Computed values

* Mg2Sr (I41/amd): MS-PBEl cell volume (12 atoms) 388.8 Å³, volume per atom 32.40 Å³
* InHf3N5 (P63/mmc): r2SCAN meta-GGA cell volume 319.0 Å³, number of formula units Z 2
* Co3RhSi2 (R-3m): r2SCAN meta-GGA cell volume (hexagonal axes) 1038 Å³, number of atoms in the cell 90
* PbHg6S7 (R3m): MACE-MPA-0 (machine-learned potential) cell volume (hexagonal axes, Z = 3) 1188 Å³, volume per atom 28.29 Å³
* chromium tetraboride (CrB4) (Pnnm): revTPSS cell volume (Z = 2) 72.28 Å³
* SrCaMoTe4 (Pnma): r2SCAN meta-GGA cell volume (Z = 4) 1096 Å³
* Be2(PO4)F (P21): r2SCAN meta-GGA cell volume (16 atoms) 165.4 Å³
* Sn2CGe (P-4m2): optB88-vdW cell volume (4 atoms) 92.41 Å³
* Ag23PbHgO4(PO4)7 (P1): r2SCANh cell volume (Z = 1) 889.6 Å³
* ZrSnS4 (P-4m2): r2SCAN meta-GGA cell volume 571.1 Å³, number of formula units Z 4
* Ni2Zn2Ge (P-3m1): r2SCAN meta-GGA cell volume 67.25 Å³, number of atoms in the cell 5
* In3GaSe4 (Cm): PBE+D3(BJ) cell volume 449.5 Å³, number of formula units Z 2
* LiLuTl2 (I4/mmm): r2SCAN meta-GGA cell volume (16 atoms) 374.9 Å³
* HgZn4Se4Te (Imm2): PET-OMAD-S (machine-learned potential) cell volume (20 atoms) 493.2 Å³
* CaAl4O7 (C2/c): optB88-vdW cell volume 604.8 Å³, number of atoms in the cell 48, volume per atom 12.60 Å³
* half-Heusler ZrCoBi: r2SCAN+rVV10 cell volume (12 atoms) 234.2 Å³
* Ba2InHO3 (Immm): r2SCAN meta-GGA cell volume (14 atoms) 230.2 Å³
* K2NaGeOF5 (I4mm): DFT (PBEsol) cell volume 280.5 Å³, number of formula units Z 2
* Sc2MgO4 (R3m): r2SCAN-L cell volume (hexagonal axes, 21 atoms) 255.0 Å³, volume per atom 12.14 Å³
* SrPd2AsGe (I4mm): PET-MAD-S 1.6 (machine-learned potential) cell volume (Z = 2) 198.5 Å³
* MnFePt2Ni4 (Pmm2): DFT (PBEsol) cell volume (Z = 1) 96.57 Å³, volume per atom 12.07 Å³
* ZrGe3Si2N8 (Pm): DFT (PBE) cell volume 178.4 Å³, number of formula units Z 1
* tin disulfide (SnS2) (R-3m): optB88-vdW cell volume (hexagonal axes) 633.3 Å³, number of atoms in the cell 27
* baddeleyite titanium dioxide: r2SCANh cell volume 115.0 Å³, number of formula units Z 4
* HfZrCoNi (Amm2): PET-OMat-S (machine-learned potential) cell volume (Z = 2) 129.7 Å³
* LiBiS2 (Amm2): vdW-DF-C09 cell volume 179.2 Å³, number of formula units Z 2, volume per atom 22.40 Å³
* RbKSr6 (P-6m2): r2SCAN meta-GGA cell volume (8 atoms) 495.4 Å³
* ZrSe (P4/nmm): r2SCAN meta-GGA cell volume 83.76 Å³, number of formula units Z 2
* SrAg2O4 (I41/a): r2SCAN meta-GGA cell volume (Z = 4) 385.8 Å³
* chalcopyrite copper indium diselenide (I-42d): MACE-MPA-0+D3(BJ) (machine-learned potential) cell volume (Z = 4) 390.4 Å³, volume per atom 24.40 Å³
* Ni2AgSn4 (C2/m): DFT (PBEsol) cell volume (14 atoms) 272.4 Å³
* SnGe2SiSe4S4 (P2): MS1 cell volume (12 atoms) 335.0 Å³